Calculated properties

- AlN1−xAsx (x = 0.033) [P6_3mc], random alloy: DFT (r2SCAN) mean nearest-neighbour Al–N distance 1.90 angstrom, mean nearest-neighbour Al–As distance 2.25 angstrom
- strontium zirconium nitride (Sr2ZrN2) [P-3m1]: vdW-DF-cx V/N 19 Å^3/atom
- strontium lead selenide (SrPb3Se4) [Pm-3m], temperature: 900, bands: hse06, carriers: electrons, doping: 19: r2SCAN's bands fitted to HSE06's (with spin-orbit coupling) HSE06 band gap of the underlying bands, including spin–orbit coupling 0.25 eV
- Ta3V [Fm-3m]: r2SCAN+rVV10 calculated energy band gap 0.0 eV